crystal, symmetry, case, functional, CIE 1976 colour parameter b*, chroma C*, integrated solar absorptance A_sol of an optically flat surface [%], "T_vis (daylight, 10 nm thick film) [%]", width of the photon-energy range with indefinite permittivity [eV], polarised reflectance contrast ΔR at 633 nm [points]
Ti₅Mo₃, "C2/m, #12", "wavelength: 633, thickness: 10", r2SCAN+rVV10, 2, 3, 35, 23, 0.00, 7
Sc₄Zn, "I4/mmm, #139", "wavelength: 633, thickness: 10", DFT (PBEsol), -2, 2, 43, 30, 0.00, 8